When Ti2Ni2GaP (space group R3m) is calculated with revPBE+U, the unit cell volume (hexagonal axes, Z = 3) is 258.6 Å³ and the volume per atom is 14.37 Å³. We ran vdW-DF3-opt1 on trigonal MgSrO2 (space group P3121) and found that its unit cell volume (Z = 3) is 182.3 Å³. When tetragonal Au2SbI (space group P4/mmm) is calculated with r²SCAN+rVV10, the unit cell volume (8 atoms) is 229.0 Å³. We ran rev-vdW-DF2 on trigonal ordered Sc0.5Al1.5BN3 (space group P3m1) and found that its unit cell volume is 115.6 Å³, its number of atoms in the cell is 12 and its volume per atom is 9.632 Å³. We ran DFT (LDA) on rhombohedral Co3RuGeSi3 (space group R3) and found that its unit cell volume (hexagonal axes) is 273.2 Å³, its number of formula units Z is 3 and its volume per atom is 11.38 Å³. We ran DFT (PBEsol) on hexagonal SnCoAg2 (space group P63/mmc) and found that its unit cell volume is 134.3 Å³, its number of atoms in the cell is 8 and its volume per atom is 16.79 Å³. We ran optB88-vdW on orthorhombic AgY (space group Cmcm) and found that its unit cell volume is 195.5 Å³ and its number of formula units Z is 4. When Nb2W5 (space group R-3m) is calculated with HSE12s, the unit cell volume (hexagonal axes, 21 atoms) is 341.1 Å³. When tetragonal HgLiAsO4 (space group I-4) is calculated with DFT (r2SCAN), the unit cell volume is 205.7 Å³ and the number of atoms in the cell is 14. When LaY2Cu (space group P4mm) is calculated with WC, the unit cell volume is 106.5 Å³ and the number of formula units Z is 1. We ran DFT (r2SCAN) on epsilon-Bi2O3 (space group Pccn) and found that its unit cell volume (Z = 4) is 363.8 Å³. When orthorhombic AlV2Ti3 (space group Cmmm) is calculated with HSEsol, the unit cell volume (Z = 2) is 179.4 Å³. We ran r²SCAN+rVV10 on LiB (space group P63/mmc) and found that its unit cell volume is 43.00 Å³ and its number of atoms in the cell is 4. When tetragonal AgLi2AsSe4 (space group I-42m) is calculated with DFT (r2SCAN), the unit cell volume (16 atoms) is 388.0 Å³. We ran DFT (r2SCAN) on Mo3Pt2Cu3 (space group R32) and found that its unit cell volume (hexagonal axes) is 347.0 Å³ and its number of formula units Z is 3. We ran rev-vdW-DF2 on wurtzite boron phosphide and found that its unit cell volume (Z = 2) is 46.75 Å³ and its volume per atom is 11.69 Å³. When trigonal chromium(III) arsenite (CrAsO3) (space group P-31c) is calculated with r²SCAN+rVV10, the unit cell volume is 257.4 Å³, the number of atoms in the cell is 20 and the volume per atom is 12.87 Å³. When orthorhombic Ba4O3I2 (space group Ibam) is calculated with DFT (r2SCAN), the unit cell volume (36 atoms) is 1085 Å³. We ran hybrid DFT (HSE06) on monoclinic MoAl (space group C2/m) and found that its unit cell volume (Z = 6) is 181.0 Å³. When monoclinic ordered Sn0.375Si0.125Ge0.5 (space group Cm) is calculated with PET-OMat-S (machine-learned potential), the unit cell volume (16 atoms) is 449.0 Å³. We ran DFT (PBEsol) on HfZr2Mg3 (space group I4/mmm) and found that its unit cell volume (Z = 4) is 503.7 Å³. When CsCl-type LaZn (space group Pm-3m) is calculated with DFT (r2SCAN), the unit cell volume (Z = 1) is 52.88 Å³. When Ni2Lu Laves phase (space group Fd-3m) is calculated with DFT (r2SCAN), the unit cell volume is 343.4 Å³ and the number of formula units Z is 8. When monoclinic Bi4Sc2Ag5Li (space group C2/m) is calculated with DFT (PBEsol), the unit cell volume is 523.3 Å³ and the number of atoms in the cell is 24. We ran DFT (r2SCAN) on tetragonal NiFeTi4 (space group P4/mmm) and found that its unit cell volume (Z = 1) is 85.31 Å³. We ran r²SCAN+rVV10 on monoclinic VFeTe2 (space group P21/c) and found that its unit cell volume (16 atoms) is 380.6 Å³ and its volume per atom is 23.79 Å³. When orthorhombic CdLiRbS2 (space group F222) is calculated with hybrid DFT (HSE06), the unit cell volume is 494.2 Å³, the number of atoms in the cell is 20 and the volume per atom is 24.71 Å³. We ran hybrid DFT (HSE06) on HgCdZn6Se8 (space group P-42m) and found that its unit cell volume is 393.2 Å³ and its number of formula units Z is 1. We ran r²SCAN+rVV10 on tetragonal GaNaGeSe4 (space group I-4) and found that its unit cell volume is 371.0 Å³ and its number of atoms in the cell is 14. We ran DFT (r2SCAN) on rhombohedral BiTiBa2Se6 (space group R-3) and found that its unit cell volume (hexagonal axes, 30 atoms) is 876.0 Å³. When orthorhombic sodium monouranate (Na2UO4) (space group Pbam) is calculated with DFT (r2SCAN), the unit cell volume (14 atoms) is 193.5 Å³. When orthorhombic In5Y3 (space group Cmmm) is calculated with r²SCAN+SOC, the unit cell volume (Z = 2) is 409.7 Å³ and the volume per atom is 25.61 Å³.